Simulation summary

LiNbO3-type ZnGeO3, +3.6% shear strain between [1-100] and [11-20] by PBEsol (remark: without LO-TO splitting) → top zone-centre optical mode 717 1/cm
AgLaTeSe (R-3m) by HSE06 → calculated band-gap energy 2.2 eV
Nb3In2S6 (R32) by r2SCAN+rVV10 → In 5s partial density of states at the Fermi level per eV per In atom 0.037, In 5p partial density of states at the Fermi level per eV per In atom 0.047, Nb 4d partial density of states at the Fermi level per eV per Nb atom 0.74, S 3p partial density of states at the Fermi level per eV per S atom 0.075
In9Ir4Sc11 (Cmmm) by r²SCAN → formation enthalpy -0.8 eV/atom
TlCrSe2O8 (P-3) by r²SCAN → per-atom electron population of the occupied Se(4p) states 1.4, band center ε_4p − E_VBM of occupied Se states -6.53 eV, per-atom electron population of the occupied O(2p) states 4.9, band center ε_2p − E_VBM of occupied O states -3.42 eV
AlFe3C (R-3m) by r²SCAN → average volume per atom 11 A^3/atom
SnAlNb6 (Pm-3) by r²SCAN → total spin magnetic moment with spin-orbit coupling 1.39 μB per formula unit
Sr2N2Cl (C2/c) by PBEsol → θ_D from the mean sound velocity 304.4 K
Ag4KRbCs6P4 (Cm) by HSE06 → calculated minimum direct band gap 1.602 eV, hole effective mass m_h* harmonically averaged over directions 1.381 m0
Al2SrSi3S10 (P4/mcc) by r2SCAN+rVV10 → magnetization M 0.0 μ_B/atom
Ag4Sr2Ba2Sb3As (Cm) by HSE06 → average nearest-neighbor distance around Sb (CN = 3) 2.778 Å, average nearest-neighbor distance around As (CN = 3) 2.706 Å
Au3Cr (Pm-3m), -1% biaxial strain in the (001) plane by HSE06 → calculated band-gap energy 0.0 eV